compound & symmetry & case & method & remark & barrier to splitting gaseous H2S in r2SCAN [eV] \\
\hline
Bi1 Ca1 Pd1 (101) & No. 62 & - & the study of a molecule's splitting in DFT (r²SCAN, on a path from the gas that only a learned potential relaxed) & on (101) & 0.00 \\
Pd2CdIn2 & P-3m1 & (11-20) surface & r2SCAN & on (11−20), with the saddle 0.02 eV below the gas & 0.00 \\